DFT results

monoclinic AsCd2FO4 (space group C2/c) / DFT (r2SCAN) / effective mass of electrons at an angle of 17° to the crystallographic a axis 0.35 m0 / m_e* perpendicular to that axis 0.33 m0
orthorhombic As3Eu3OTa (space group Pnma) / r2SCAN+rVV10 / percentage of solar radiation absorbed by an opaque slab 70 % / VLT (10 nm film) 50 % / width of the hyperbolic region 0.00 eV / average imaginary part of the interband relative permittivity (800–2500 nm) 8.5
monoclinic CuLi2O7P2 (space group C2/c) / r2SCAN+U / total magnetic moment per atom 0.00 μB/atom
orthorhombic InMoO4 (space group Cmmm) / r2SCAN+U / phonon contribution to the Helmholtz free energy (T = 50 K) 68 meV atom⁻¹ / phonon contribution to the Helmholtz free energy (T = 100 K) 66 meV atom⁻¹ / phonon contribution to the Helmholtz free energy (T = 200 K) 58 meV atom⁻¹ / phonon contribution to the Helmholtz free energy (T = 298 K) 42 meV atom⁻¹ / phonon contribution to the Helmholtz free energy (T = 600 K) -43 meV atom⁻¹ / phonon contribution to the Helmholtz free energy (T = 1000 K) -210 meV atom⁻¹
monoclinic HfO2 (space group P21/c), C on O's site next to Nb on Hf's site / DFT (r2SCAN) (remark: C_O–Nb_Hf(+5) may not be converged) / E(4+/5+) - E_VBM 1.32 eV
Ba2FeBiO6 (space group Fm-3m), (110) surface, 5.8 Å film / DFT (r2SCAN) (remark: not the ground state) / surface EA 4.28 eV
NbW3 (space group Immm) / DFT (r2SCAN) / root mean square Fermi velocity 9.05 10⁵ m/s
Fr3OsF7 (space group P4/mbm) / DFT (r2SCAN) / spontaneous magnetization 0.097 T
cubic Cr4MnSe8Zn (space group F-43m) / DFT (r2SCAN) / number of 4p electrons per selenium atom in filled states 4.8 / occupied Se 4p band center relative to the valence band maximum -3.06 eV
triclinic Ag2GaInSe3Te (space group P1) / hybrid DFT (HSE06) / formation energy per atom -0.52 eV atom⁻¹
rhombohedral C3NS4Y8 (space group R-3m) / DFT (r2SCAN) / plasma energy ħω_p 3.12 eV / r.m.s. Fermi speed 7.01 ×10⁵ m/s / interconnect figure of merit ρλ 35.8 ×10⁻¹⁶ Ω m² / ω_p,min 2.97 eV / largest principal plasma frequency 3.19 eV / ρ_0λ along the best axis 34.6 ×10⁻¹⁶ Ω m²
rhombohedral I4MgMn (space group R-3m) / r2SCAN+U+rVV10 / ab-plane hole mass 1.3 m0
Fe2P-type GePd2 / DFT (r2SCAN) / plasma energy ħω_p 4.85 eV / r.m.s. Fermi speed 8.07 ×10⁵ m/s / interconnect figure of merit ρλ 17.3 ×10⁻¹⁶ Ω m² / ω_p,min 4.54 eV / largest principal plasma frequency 5.40 eV / ρ_0λ along the best axis 13.8 ×10⁻¹⁶ Ω m²
trigonal Al2Ni7 (space group P-3m1) / PET-OMat-S (machine-learned potential) (remark: without LO-TO splitting) / highest phonon wavenumber at q = 0 (without LO–TO splitting) 331 1/cm
orthorhombic Ag3La3Pd (space group Imm2) / DFT (r2SCAN) / width of the hyperbolic region 0.00 eV / average imaginary part of the interband relative permittivity (800–2500 nm) 38
(001) orthorhombic IrSiV surface (space group Pnma), terminated by V over Si / DFT (r2SCAN) / μ_loc (topmost V atoms) 2.10 Bohr magnetons
cubic Ag3Ge5P6 (space group I-43m) / DFT (r2SCAN) / silver electric field gradient (V_zz) 10.1 ×10²¹ V/m² / quadrupole asymmetry parameter for silver 0.32 / phosphorus electric field gradient (V_zz) -4.81 ×10²¹ V/m² / quadrupole asymmetry parameter for phosphorus 0.62
Pd3Ge (space group I4/mcm) / RPBE (remark: on (101)) / double-layer capacitance (RPBE) 15.6 μF/cm² / PZC (RPBE) -0.02 V
Fm-3m Cu(110) on C2/c Nb2O5(100) / r2SCAN+rVV10 / shortest interfacial contact distance 1.93 angstrom / interfacial dipole energy -0.335 eV
triclinic C14H20O3 (space group P-1) / r2SCAN+rVV10 / formation energy per atom -0.21 eV atom⁻¹
C6H10Cl2Cu2N2O2 (space group C2/c) / r2SCAN+rVV10 (remark: elastically unstable) / mass per unit volume 2.09 g/cm3
monoclinic AlCu (space group P2_1/m) / DFT (r2SCAN) / electron-phonon coupling strength 0.23 / proportion of the total e-ph coupling strength λ carried by the three lowest-lying branches 27 % / critical temperature for superconductivity 0.00 K / T_c (anisotropic) 0.00 K / phonon-enhanced Sommerfeld coefficient 1.2 mJ/(K² mol of formula units) / Fermi-level density of states g(E_F) summed over spin 0.21 per eV per atom
Al2SnO5 (space group Cmcm) / GW (G0W0@r2SCAN) / computed VBM–CBM gap 6.20 eV
monoclinic Cu3OPSe3 (space group Cm), F_O center / r2SCAN with HSE06 band edges / E(-/+) - E_VBM 0.21 eV / E_CBM - E(-/+) 1.05 eV